First-principles data

Task: estimate the DFT (LDA) result for NiWSb2 (P63/mmc).
Answer: unit cell volume (Z = 2) 144.4 Å³

Q: What does DFT-r2SCAN give for Sr6AgGa (I4/mmm)?
A: The unit cell volume is 673.0 Å³ and the number of formula units Z is 2.

Q: What does DFT-PBEsol give for TaMoInC (P-3m1)?
A: The unit cell volume (8 atoms) is 118.6 Å³ and the volume per atom is 14.82 Å³.

Task: estimate the DFT-PBE result for BeCo (Pm-3m).
Answer: unit cell volume (2 atoms) 17.41 Å³ and volume per atom 8.704 Å³

Q: What does DFT (LDA) give for LuYAl2O6 (P4/mmm)?
A: The unit cell volume (10 atoms) is 96.30 Å³.

Task: estimate the DFT-PBEsol result for beta-LiPb (Pm-3m).
Answer: unit cell volume (Z = 1) 43.13 Å³

Task: estimate the DFT-r2SCAN result for ZnIn2GeN4 (I-42m).
Answer: unit cell volume 214.6 Å³ and number of formula units Z 2

Q: What does rMS-RPBEl give for LaAsO4 (I4_1/a)?
A: The unit cell volume is 330.0 Å³ and the number of formula units Z is 4.

Q: What does r2SCAN+rVV10 give for Re2RuZn2P3 (Cm)?
A: The unit cell volume is 2298 Å³ and the number of formula units Z is 20.

Task: estimate the DFT-PBEsol result for fcc La (Fm-3m).
Answer: unit cell volume (4 atoms) 133.9 Å³

Q: What does DFT-PBEsol give for Ga (Cmcm)?
A: The unit cell volume is 71.86 Å³, the number of atoms in the cell is 4 and the volume per atom is 17.96 Å³.

Task: estimate the DFT-PBEsol result for Sr2ScNbO6 (I4/m).
Answer: unit cell volume 257.9 Å³, number of atoms in the cell 20 and volume per atom 12.89 Å³

Task: estimate the DFT-r2SCAN result for V6MnCo (Cmmm).
Answer: unit cell volume 587.0 Å³ and number of formula units Z 6

Q: What does DFT-r2SCAN give for VCo5 (C2/m) (remark: doubtful)?
A: The unit cell volume (12 atoms) is 133.8 Å³ and the volume per atom is 11.15 Å³.

Task: estimate the MS0 result for MgHfIrIn (F-43m).
Answer: unit cell volume 285.7 Å³, number of atoms in the cell 16 and volume per atom 17.86 Å³

Task: estimate the SevenNet-l3i5 (machine-learned potential) result for Ru3Ga (Fm-3m).
Answer: unit cell volume (16 atoms) 227.1 Å³